When triclinic C₁₆H₁₅NO₄S [No. 2] is calculated with r2SCAN+rVV10, the unit cell volume (Z = 2) is 698.6 Å³ and the volume per atom is 9.440 Å³.

When tetragonal Nb₅Ge₃ is calculated with r2SCAN+rVV10, the cell volume is 529.3 Å³ and the number of atoms in the cell is 32.

When monoclinic HfReSe₃Te [No. 6] is calculated with rVV10, the unit-cell volume is 288.7 Å³ and the number of formula units Z is 2.

When trigonal AgAl₅ [No. 164] is calculated with PBEsol, the volume of the unit cell is 97.38 Å³ and the number of atoms in the cell is 6.